Calculated properties

Compound & Symmetry & Functional & Result \\
\hline
Rh2Nb & P6_3/mmc & SevenNet-0 (machine-learned potential) & unit cell volume (Z = 2) 93.45 Å³ \\
IrSrNaH6 & P3m1 & WC & volume of the conventional unit cell 99.25 Å³; number of atoms in the cell 9 \\
Ga4SbN3 & P-43m & PBEsol+D3 & unit cell volume (8 atoms) 120.7 Å³ \\
InPd2Si & P2_1/c & DFT-r2SCAN & cell volume 268.2 Å³; number of atoms in the cell 16; volume per atom 16.76 Å³ \\
LaRu2SiP & I4mm & PET-OMat-S (machine-learned potential) & unit cell volume 175.3 Å³; number of atoms in the cell 10 \\
Ga3PdEu & Cmcm & DFT-r2SCAN & unit cell volume (20 atoms) 388.2 Å³ \\
Ta2HfSi6 & C222 & TPSS & cell volume V 266.5 Å³; number of atoms in the cell 18 \\
Pb2SO5 & C2/m & MACE-MPA-0 (machine-learned potential) & unit-cell volume 536.9 Å³; number of atoms in the cell 32 \\
Fr4Sb2S5 & Cm & r2SCAN+rVV10 & cell volume (22 atoms) 889.7 Å³ \\
marcasite-type osmium diantimonide & - & optB86b-vdW & cell volume (6 atoms) 130.5 Å³; volume per atom 21.75 Å³ \\
Ba2CsF5 & Imm2 & DFT-r2SCAN & unit cell volume 385.1 Å³; number of atoms in the cell 16 \\
Zr5SiN8 & I-4 & DFT-PBEsol & cell volume V (Z = 2) 361.3 Å³ \\